Simulation summary

Q: What does r2SCAN give for SrPtXe2F6 (Fm-3m)?
A: The cell volume V is 760.0 Å³ and the number of atoms in the cell is 40.